First-principles data

Calculations on Ta3CaON5 (P31) with DFT-HSE06 yield a heat of formation of -1.45 eV atom⁻¹.